Simulation summary

Formula  Symmetry  System  Functional  Remark  Calculated energy band gap [eV]  experiment
NbMo2CrN2  P4mm  +3% biaxial strain parallel to (001), zero out-of-plane strain  PBEsol  -  0.00  -
RbKPuCl6  P-31c  -  HSE06  -  2.88  -
RbMnVF6  P312  with the lattice vectors of KMnVF6  HSE06  doubtful: the cells may be in different spin or electronic states, so their differences needn't come from the stated change  1.01  -
ferroelectric lithium niobate  -  -  HSE06  -  5.12  band gap = 4.0 eV (trigonal)
SnPb2SiO8  P2/m  -  SCAN  -  0.47  -
In6GaAlAs8  R3m  -  HSE06  -  0.51  -
Zr3Ir2AuAl3  P-62m  (10-10)-oriented surface, thickness t = 18.9 Å  HSE06  -  0.00  -
LaCeSe2F2  P4mm  -  r2SCAN  -  0.61  -
Ag2HgSnSe2S2  Fmm2  -  HSE06  -  0.59  -
GeAsSe  Pnna  -  HSE06+D3(BJ)  -  2.36  -
KCa2(HPO4)(H2PO4)3·2H2O  P1  -  HSE06  -  7.22  -
Zr2PdSi2  Immm  -  PBEsol  -  0.00  -
GaAl3N3As  Pm  -0.8% uniaxial strain along [100]  r2SCAN+D4  -  0.00  -
CsLaZn2Br8  R-3  -  HSE06  -  4.26  -
LaV3O9  C2221  -  HSEsol  -  4.25  -
Cu2ZnB2O6  P21/c  -  r2SCAN+U  -  2.16  -
SiSe  Cmc21  -  HSE06  -  0.91  -
Cs3Cu2I5  Pnma  -  SCAN  -  2.84  band gap = 3.8 eV (single crystal)
ThCu2In  P63/mmc  -  r2SCAN  -  0.00  -
copper oxysulfate  C2/m  -  PBE0  -  4.28  -
Ba6NaCd2In3  Immm  +1% (010) biaxial strain  r2SCAN  -  0.00  -
silicon diselenide  Ibam  under 8 GPa  QSGW  -  2.32  SiSe2 (phase not stated) at ambient pressure: band gap = 2.4 eV
Ba2CuAu  P63/mmc  +1.5% axial strain in the [1-100] direction  vdW-DF3-opt1  -  0.00  -
NiPtSn8  C222  -  MGGAC  -  0.00  -
Pb4SnSTe4  R-3m  -  r2SCAN  -  0.65  -
TiIrPd  Cmcm  -  r2SCAN  -  0.00  -
Pt2Te3  R-3c  -  HSE06  -  0.00  -
ZnCd3In2P2N8  P1  -  HSE06  -  1.74  -
Na2YBiTe3Se  Pm  -1% (010) biaxial strain  HSE06  -  2.13  -
Na2AgMgF6  P21/c  -  HSE06  -  3.15  -
potassium chromite  P63/mmc  -  HSE06  -  4.88  -
ordered Ge0.5Si2.5C  Pmm2  uniaxially strained by +3.6% along [100], zero transverse strain  HSE06  doubtful  0.21  -